## ordered PdSe1.25S0.75 (space group No. 146)
SevenNet-0 (machine-learned potential) results
conventional cell volume (hexagonal axes): 689.0 Å³
number of atoms in the cell: 36

## BiB3O6 (space group C2221)
HSE06 results
volume of the conventional unit cell (40 atoms): 499.6 Å³

## C1 Si1 (space group No. 8)
PET-OMAD-S (machine-learned potential) results
unit cell volume (20 atoms): 212.8 Å³

## K2Ni3As4 (space group Fmmm)
PBE results
unit cell volume (Z = 4): 836.6 Å³